DFT results

Calculations on Co2TeO3 in C2/c with r2SCAN+U yield a maximum phonon frequency of 657 cm-1, a frequency of the uppermost LO branch as q → 0 of 640 cm-1, a centroid of the phonon DOS of 292 cm-1, a θD (from mean phonon frequency) of 560 K, a largest phonon DOS gap of 43 cm-1 and a phonon zero-point energy EZP of 54.3 meV/atom. Calculations on FeIn2Se4 (iron indium selenide) in I-42m with r2SCAN+rVV10 yield a maximum phonon frequency of 244 cm-1, a frequency of the uppermost LO branch as q → 0 of 244 cm-1, a centroid of the phonon DOS of 142 cm-1, a θD (from mean phonon frequency) of 273 K, a largest phonon DOS gap of 15 cm-1 and a phonon zero-point energy EZP of 26.4 meV/atom. Calculations on FrCaBO3 in P213 with DFT (r2SCAN) yield a maximum phonon frequency of 1290 cm-1, a frequency of the uppermost LO branch as q → 0 of 1290 cm-1, a centroid of the phonon DOS of 413 cm-1, a θD (from mean phonon frequency) of 793 K, a largest phonon DOS gap of 335 cm-1 and a phonon zero-point energy EZP of 76.8 meV/atom. Calculations on Cs2GeS4 in C2/m with r2SCAN+rVV10 yield a maximum phonon frequency of 488 cm-1, a centroid of the phonon DOS of 173 cm-1, a θD (from mean phonon frequency) of 333 K, a largest phonon DOS gap of 74 cm-1, a phonon zero-point energy EZP of 32.3 meV/atom and a constant-volume specific heat capacity at 298 K of 0.343 kJ/(kg K). With DFT (r2SCAN), we obtain for gamma-barium metaphosphate a maximum phonon frequency of 1310 cm-1, a frequency of the uppermost LO branch as q → 0 of 1310 cm-1, a centroid of the phonon DOS of 494 cm-1, a θD (from mean phonon frequency) of 948 K, a largest phonon DOS gap of 89 cm-1 and a phonon zero-point energy EZP of 91.9 meV/atom. With r2SCAN+rVV10, we obtain for K3BS3 in P21/c a maximum phonon frequency of 843 cm-1, a frequency of the uppermost LO branch as q → 0 of 842 cm-1, a centroid of the phonon DOS of 229 cm-1, a θD (from mean phonon frequency) of 439 K, a largest phonon DOS gap of 282 cm-1 and a phonon zero-point energy EZP of 42.5 meV/atom. With DFT (r2SCAN), we obtain for RbLa9Ir4O24 in I4/m (remark: may be too low, without LO-TO splitting) a maximum phonon frequency of 709 cm-1. Calculations on C4H10CdCl4F6N2 in C2/c with r2SCAN+rVV10 yield a maximum phonon frequency of 3217 cm-1, a frequency of the uppermost LO branch as q → 0 of 3217 cm-1, a centroid of the phonon DOS of 940 cm-1, a θD (from mean phonon frequency) of 1804 K, a largest phonon DOS gap of 1408 cm-1 and a phonon zero-point energy EZP of 174.9 meV/atom. Calculations on Sr4MgSi2N6 in Fddd with DFT (r2SCAN) yield a maximum phonon frequency of 927 cm-1, a frequency of the uppermost LO branch as q → 0 of 927 cm-1, a centroid of the phonon DOS of 369 cm-1, a θD (from mean phonon frequency) of 707 K, a largest phonon DOS gap of 83 cm-1 and a phonon zero-point energy EZP of 68.5 meV/atom. Calculations on vacancy-ordered double perovskite Cs2WCl6 in Fm-3m with r2SCAN+U+rVV10 yield a maximum phonon frequency of 335 cm-1, a centroid of the phonon DOS of 142 cm-1, a θD (from mean phonon frequency) of 272 K, a largest phonon DOS gap of 47 cm-1, a phonon zero-point energy EZP of 26.4 meV/atom and a constant-volume specific heat capacity at 298 K of 0.322 kJ/(kg K). Calculations on CoGe (cobalt monogermanide) in Pnma with DFT (r2SCAN) (remark: may be too low, without LO-TO splitting) yield a maximum phonon frequency of 327 cm-1. Calculations on ZnTe in F-43m with r2SCAN+rVV10 yield a maximum phonon frequency of 207 cm-1, a frequency of the uppermost LO branch as q → 0 of 207 cm-1, a centroid of the phonon DOS of 129 cm-1, a θD (from mean phonon frequency) of 247 K, a largest phonon DOS gap of 19 cm-1 and a phonon zero-point energy EZP of 24.0 meV/atom. Measurements on it find a zone-centre LO phonon of 206 cm⁻¹ (ZnS structure, infrared reflectivity oscillator fit) and a Debye temperature of 223 K. With DFT (r2SCAN), we obtain for MgVO(AsO4) in P212121 a maximum phonon frequency of 931 cm-1, a frequency of the uppermost LO branch as q → 0 of 931 cm-1, a centroid of the phonon DOS of 407 cm-1, a θD (from mean phonon frequency) of 780 K, a largest phonon DOS gap of 56 cm-1 and a phonon zero-point energy EZP of 75.6 meV/atom. With r2SCAN+rVV10, we obtain for Ba(OH)2·H2O in Pmc21 a maximum phonon frequency of 3762 cm-1, a frequency of the uppermost LO branch as q → 0 of 3762 cm-1, a centroid of the phonon DOS of 950 cm-1, a θD (from mean phonon frequency) of 1822 K, a largest phonon DOS gap of 1107 cm-1 and a phonon zero-point energy EZP of 176.6 meV/atom. With DFT (r2SCAN), we obtain for ordered BeSnAs1.5P0.5 in C2 a maximum phonon frequency of 555 cm-1, a frequency of the uppermost LO branch as q → 0 of 555 cm-1, a centroid of the phonon DOS of 254 cm-1, a θD (from mean phonon frequency) of 487 K, a largest phonon DOS gap of 121 cm-1 and a phonon zero-point energy EZP of 47.2 meV/atom. Calculations on quadruple perovskite YMn3Al4O12 with r2SCAN+U yield a maximum phonon frequency of 758 cm-1, a frequency of the uppermost LO branch as q → 0 of 755 cm-1, a centroid of the phonon DOS of 431 cm-1, a θD (from mean phonon frequency) of 828 K, a largest phonon DOS gap of 0 cm-1 and a phonon zero-point energy EZP of 80.2 meV/atom. Calculations on Bi2SbSe3 in P-3m1 with r2SCAN+rVV10 (remark: may be too low, without LO-TO splitting) yield a maximum phonon frequency of 195 cm-1. With r2SCAN+rVV10, we obtain for delta-cesium lead iodide a maximum phonon frequency of 121 cm-1, a frequency of the uppermost LO branch as q → 0 of 121 cm-1, a centroid of the phonon DOS of 61 cm-1, a θD (from mean phonon frequency) of 116 K, a largest phonon DOS gap of 0 cm-1 and a phonon zero-point energy EZP of 11.3 meV/atom. Calculations on CaBi2F11 in Ibam with DFT (r2SCAN) (remark: has imaginary modes; may be too low, without LO-TO splitting) yield a maximum phonon frequency of 542 cm-1. Calculations on ZrAl3-type Pd3In in I4/mmm with DFT (r2SCAN) yield a maximum phonon frequency of 203 cm-1, a centroid of the phonon DOS of 129 cm-1, a θD (from mean phonon frequency) of 248 K, a largest phonon DOS gap of 0 cm-1, a phonon zero-point energy EZP of 24.1 meV/atom and a constant-volume specific heat capacity at 298 K of 0.222 kJ/(kg K). Calculations on Eu2SiO3Cl2 in I4/m with DFT (r2SCAN) yield a maximum phonon frequency of 1062 cm-1, a frequency of the uppermost LO branch as q → 0 of 1062 cm-1, a centroid of the phonon DOS of 313 cm-1, a θD (from mean phonon frequency) of 601 K, a largest phonon DOS gap of 159 cm-1 and a phonon zero-point energy EZP of 58.2 meV/atom. Calculations on stannite-type Cu2HgSnS4 with DFT (r2SCAN) (remark: may be too low, without LO-TO splitting) yield a maximum phonon frequency of 351 cm-1. Calculations on langasite Ba3Fe3NbSi2O14 with r2SCAN+U yield a maximum phonon frequency of 1016 cm-1, a frequency of the uppermost LO branch as q → 0 of 1004 cm-1, a centroid of the phonon DOS of 374 cm-1, a θD (from mean phonon frequency) of 718 K, a largest phonon DOS gap of 98 cm-1 and a phonon zero-point energy EZP of 69.6 meV/atom. With r2SCAN+rVV10, we obtain for Hg2ZnTe3 in Cc (remark: may be too low, without LO-TO splitting) a maximum phonon frequency of 181 cm-1. Calculations on SrZr3O4F6 in Fm-3m with DFT (r2SCAN) yield a maximum phonon frequency of 690 cm-1, a centroid of the phonon DOS of 326 cm-1, a θD (from mean phonon frequency) of 624 K, a largest phonon DOS gap of 34 cm-1, a phonon zero-point energy EZP of 60.5 meV/atom and a constant-volume specific heat capacity at 298 K of 0.518 kJ/(kg K). With DFT (r2SCAN), we obtain for CaCu3Rh4O12 in Im-3 (remark: has imaginary modes; may be too low, without LO-TO splitting) a maximum phonon frequency of 680 cm-1. With r2SCAN+rVV10, we obtain for ReNCl4 (rhenium nitride tetrachloride) in I4 a maximum phonon frequency of 1181 cm-1, a frequency of the uppermost LO branch as q → 0 of 1071 cm-1, a centroid of the phonon DOS of 254 cm-1, a θD (from mean phonon frequency) of 488 K, a largest phonon DOS gap of 650 cm-1 and a phonon zero-point energy EZP of 47.3 meV/atom. Calculations on KNaAl2O(AsO4)2 in Pnma with DFT (r2SCAN) yield a maximum phonon frequency of 969 cm-1, a frequency of the uppermost LO branch as q → 0 of 969 cm-1, a centroid of the phonon DOS of 411 cm-1, a θD (from mean phonon frequency) of 788 K, a largest phonon DOS gap of 28 cm-1 and a phonon zero-point energy EZP of 76.4 meV/atom. With r2SCAN+rVV10, we obtain for AgIn3Sb2Te2 in P-4m2 (remark: may be too low, without LO-TO splitting) a maximum phonon frequency of 190 cm-1. With DFT (r2SCAN), we obtain for ordered Sr0.5Ca0.5CO3 in Pmc21 a maximum phonon frequency of 1611 cm-1, a frequency of the uppermost LO branch as q → 0 of 1611 cm-1, a centroid of the phonon DOS of 533 cm-1, a θD (from mean phonon frequency) of 1023 K, a largest phonon DOS gap of 326 cm-1 and a phonon zero-point energy EZP of 99.2 meV/atom. Calculations on Sr2Cu2S3 in C2/m with DFT (r2SCAN) yield a maximum phonon frequency of 322 cm-1, a frequency of the uppermost LO branch as q → 0 of 318 cm-1, a centroid of the phonon DOS of 165 cm-1, a θD (from mean phonon frequency) of 316 K, a largest phonon DOS gap of 11 cm-1 and a phonon zero-point energy EZP of 30.7 meV/atom. With DFT (r2SCAN), we obtain for Sc3IrO6 in R-3 a maximum phonon frequency of 698 cm-1, a frequency of the uppermost LO branch as q → 0 of 698 cm-1, a centroid of the phonon DOS of 372 cm-1, a θD (from mean phonon frequency) of 714 K, a largest phonon DOS gap of 0 cm-1 and a phonon zero-point energy EZP of 69.2 meV/atom.